Calculated properties

Q: What does r2SCAN give for Co₅B₁₆ (space group Pmma, No. 51) (at a temperature of 300 K)?
A: The frequency at 50% cumulative lattice thermal conductivity for 100 nm grains is 142 1/cm and the frequency at 90% cumulative lattice thermal conductivity for 100 nm grains is 417 1/cm.

Q: What does r2SCAN+rVV10 with HSE06 band edges give for a TiC(100) contact to SiO₂(001) (P4₁2₁2) (remark: this method failed a lab check: a barrier's change between two metals on one substrate)?
A: The electron barrier height is 3.73 eV and the hole barrier height is 3.83 eV.

Q: What does r2SCAN+rVV10 give for AgSn4As3 (space group P-43m)?
A: The shear modulus is 8 GPa and the Young modulus is 23 GPa.

Task: estimate the r2SCAN result for scheelite-type thorium germanate.
Answer: Th-site Vzz -12.5 ×10²¹ V/m², asymmetry parameter η of the Th EFG tensor 0.00, Th NQCC (absolute value) 942 MHz, highest NQR transition frequency for Th 282 MHz, Ge-site Vzz 5.09 ×10²¹ V/m² and asymmetry parameter η of the Ge EFG tensor 0.00